BaAl$_{2}$P$_{2}$ in P2$_{1}$/c, no. 14 / DFT (r2SCAN) / per-axis rms displacement of Ba atoms from equilibrium at 298 K: 0.107 Å / per-axis rms displacement of Al atoms from equilibrium at 298 K: 0.093 Å / per-axis rms displacement of P atoms from equilibrium at 298 K: 0.093 Å
Ce$_{3}$ScHf$_{2}$P$_{6}$ in C2/m, no. 12 / DFT (r2SCAN) / absolute value of the nuclear quadrupole coupling constant of hafnium: 218 MHz / highest Hf NQR frequency: 46.7 MHz
C$_{8}$H$_{7}$KO$_{2}$S in P2$_{1}$/c, no. 14, H vacancy defect ($\mathrm{Vac_{H}}$), Wyckoff position 4e at (0.34, 0.21, 0.29), chemical potentials fixed by the host's decomposition products / r²SCAN+rVV10 with HSE06 band edges / formation energy (charge +1, Fermi level at VBM): -0.15 eV / formation energy (charge 0, Fermi level at VBM): 1.76 eV / formation energy (charge -1, Fermi level at VBM): 5.53 eV
Y$_{3}$ScAl$_{4}$(101) surface in P4/mmm, no. 123, top layer a half layer of Sc, then Al / DFT (r2SCAN) / change in distance of the outermost Sc atoms from the slab midplane on relaxation: -0.20 Å
ScTi$_{5}$Co$_{6}$ in Immm, no. 71 / DFT (r2SCAN) / Fermi-level density of states: 0.50 per eV per atom
Pd5Au in C2/m / r²SCAN + SOC / Au orbital moment for magnetization along the b axis: 0.029 Bohr magnetons
TaReSi in Ima2, no. 46 / r²SCAN+DMFT at 600 K with a fixed double counting / relative DMFT spectral weight of the magnetic ions at the poorer gap edge (taken as 0 for no gap or a gap set by a wide band): 0.00 %
Si(110) with an Ir$_{2}$Si overlayer, with segregated F / DFT (r2SCAN) / specific interface energy γ$_{i}$: -1.24 J/m2